Within rVV10, CrPd8 (I4/mmm) (no spin) (remark: doubtful: it includes the strain energy of another functional's geometry) is found to have an energy referenced to the state obtained from a ferromagnetic (FM) initial guess of 484.5 meV per Cr atom.

tellurium disulfide (C2) was studied in r2SCAN+rVV10 and r2SCAN, where its largest thickness-shear coupling k² equals 38.1 %, its largest thin-film piezoelectric coefficient e31,f equals 1.10 C/m2 and its largest piezoelectric energy harvesting (PEH) figure of merit equals 9.6 GPa.

Within r2SCAN+U, potassium nickel phosphate (Pna21) is found to have a B/G of 2.03, a speed of longitudinal sound waves of 5.47 km s⁻¹, a transverse elastic wave velocity vt of 2.99 km s⁻¹, a mean sound velocity vm of 3.33 km s⁻¹, a Debye temperature θD of 411 K and a minimum lattice thermal conductivity of 1.1 W/m·K.

Within r2SCAN, Sc2MgInC (P4/mmm) is found to have a number of electrons in occupied 3d states per Sc atom of 1.8, a mean energy of the filled scandium 3d states measured from the Fermi level of -1.88 eV, a number of electrons in occupied 5s states per In atom of 1.4, a mean energy of the filled indium 5s states measured from the Fermi level of -5.67 eV, a number of electrons in occupied 5p states per In atom of 2.9 and a mean energy of the filled indium 5p states measured from the Fermi level of -1.62 eV.

Within r2SCAN, AcAuGe (P63/mmc) is found to have a density of states at the Fermi energy including spin-orbit interaction of 0.21 per eV per atom.

A silicon–oxygen divacancy (V_Si–V_O) in quartz (silica) (P3221) was studied in PBE0, where its binding energy (V_O^{0} + V_Si^{0} -> (V_O-V_Si)^{0}, positive means attraction) equals 4.97 eV and its binding energy (V_O^{0} + V_Si^{-} -> (V_O-V_Si)^{-}, positive means attraction) equals 5.49 eV.

Ti2Ni2SnSb (I-42d) was studied in r2SCAN, where its rms displacement of Ti along c at 298 K equals 0.071 angstrom, its rms vibrational amplitude of titanium in a direction perpendicular to c at 298 K equals 0.072 angstrom, its rms displacement of Ni along c at 298 K equals 0.072 angstrom, its rms vibrational amplitude of nickel in a direction perpendicular to c at 298 K equals 0.072 angstrom, its rms displacement of Sn along c at 298 K equals 0.068 angstrom and its rms vibrational amplitude of tin in a direction perpendicular to c at 298 K equals 0.068 angstrom.

Within r2SCAN, ScAg2Sb (P4/mmm) is found to have a bare plasma frequency ωpl of 3.97 eV, an rms Fermi velocity ⟨v_F²⟩^(1/2) of 6.62 ×10⁵ m/s, a bulk resistivity × electron mean free path of 22.1 ×10⁻¹⁶ Ω m², a lowest free-carrier plasma energy of 2.62 eV, a max. plasma freq. of 4.49 eV and a resistivity scaling figure of merit ρλ for the best axis of 18.1 ×10⁻¹⁶ Ω m².

Within a dielectric-dependent hybrid+SOC, β-Al0.25Ga1.75O3/β-Al1.25In0.5Ga0.25O3 on β-Al1.25In0.5Ga0.25O3(−201) (remark: this method failed a lab check: barrier for holes) is found to have a hole barrier from β-Al0.25Ga1.75O3 into β-Al1.25In0.5Ga0.25O3 of -0.052 eV.

Within r2SCAN+U, alpha-cobalt metavanadate is found to have a number of electrons in occupied 3d states per Co atom of 7.1, a centre of gravity of the occupied Co 3d states with respect to the top of the valence band of -2.58 eV, a number of electrons in occupied 3d states per V atom of 2.9, a centre of gravity of the occupied V 3d states with respect to the top of the valence band of -3.80 eV, a number of electrons in occupied 2p states per O atom of 4.8 and a centre of gravity of the occupied O 2p states with respect to the top of the valence band of -2.98 eV.

Ca3AsBr3 (Pm-3m) was studied in LDA, where its wavenumber of the lowest-lying optical phonon at the Brillouin zone centre (negative if imaginary) equals 36.76 1/cm, its ⟨ε∞⟩ equals 5.712, its polarization-averaged long-wavelength refractive index equals 2.390 and its birefringence (ne − no) equals 0.000.

LaCo2SnSb (P4/nmm) was studied in r2SCAN, where its 11 component of the elastic stiffness tensor in Voigt notation equals 167 GPa, its 12 component of the elastic stiffness tensor in Voigt notation equals 53.4 GPa, its 13 component of the elastic stiffness tensor in Voigt notation equals 82.8 GPa, its 33 component of the elastic stiffness tensor in Voigt notation equals 156 GPa, its 44 component of the elastic stiffness tensor in Voigt notation equals 44.2 GPa and its 66 component of the elastic stiffness tensor in Voigt notation equals 42.1 GPa.

Within revM06, NiAs-type barium oxide is found to have a calculated band-gap energy of 5.40 eV. In the lab, BaO (phase not stated) shows a band gap of 3.8 eV (123 to 303 K).

Within r2SCANh, Ca2CdO2I2 (C2/m) is found to have an optical absorption threshold at 10 per micron of 4.787 eV, a reflectivity R(λ = 589 nm) of 12.54 %, a RI at 589 nm of 2.097, an imaginary part of the refractive index at 589 nm of 0.000, a RI at 193 nm of 2.626 and an imaginary part of the refractive index at 193 nm of 1.110.

Sc4OsCl4 (C2/c) (at 300 K) was studied in r2SCAN, where its percentage ratio of third-order to harmonic forces under classical thermal sampling equals 15, its percentage contribution of four-phonon processes to the scattering of heat-carrying phonons equals 5 and its Wigner coherence term as a percentage of total κL equals 10.

Within mBEEF, SrLa3Mg2 (P4/mmm) is found to have an electronic density of states near the Fermi level (within about 0.4 eV) of 1.122 states/eV per atom.

Electron transport in Ba(C2H2O4)(C2O4)·2H2O (C2/c) was studied in HSE06+SOC (remark: The electrons are so heavy that they may hop rather than move in bands, which the calculation assumes), where its maximum PF/τ at 300 K equals 6.8 ×10¹⁰ W/(m K² s), its maximum PF/τ at 600 K equals 5.7 ×10¹⁰ W/(m K² s) and its maximum PF/τ at 900 K equals 4.4 ×10¹⁰ W/(m K² s).

Lu2BiTe (R-3m) was studied in PBEsol, where its wavenumber of the lowest-lying optical phonon at the Brillouin zone centre (negative if imaginary) equals 84.93 1/cm.

Rb2Au3Tl (Pmma) was studied in r2SCAN+SOC (remark: The undoped crystal's own electrons and holes change the coefficient by 10 μV/K or more up to 10²⁰ per cm³ at 300 K, up to 10²⁰ at 600 K and up to 10²¹ at 900 K, and the second set's often at heavier doping and lower temperature too. Those values, of which some even have their sign reversed, hang on the overlap, and on giving electrons and holes the same relaxation time. r2SCAN can close a real gap. HSE06 gives these bands no gap), where its intrinsic thermopower at 300 K equals 0 uV/K, its intrinsic thermopower at 600 K equals -6 uV/K and its intrinsic thermopower at 900 K equals -14 uV/K.

Zr2TiNi4Si4 (Imm2) was studied in SOGGA (remark: doubtful: it includes the strain energy of another functional's geometry), where its heat of formation equals -0.98 eV per atom.

NiAs-type titanium monoselenide was studied in r2SCAN, where its wavenumber of the lowest-lying optical phonon at the Brillouin zone centre (negative if imaginary) equals 170.4 1/cm.

Within r2SCAN, Zn3Ga3Al (P63/m) is found to have a σ_abs/V for a small spherical nanoparticle in water at λ = 400–700 nm of 1.4 μm²/μm³ and a σ_abs/V for a small spherical nanoparticle in water at λ = 700–1350 nm of 0.38 μm²/μm³.

Within r2SCAN+rVV10, FeNb4V3Se20 (Pm) is found to have a mean energy of the filled selenium 4p states measured from the Fermi level of -3.54 eV.

La2AuZn16 (R3m) was studied in r2SCAN, where its intensity reflection coefficient at 450 nm equals 67 %, its intensity reflection coefficient at 550 nm equals 66 %, its intensity reflection coefficient at 633 nm equals 64 % and its intensity reflection coefficient at 650 nm equals 64 %.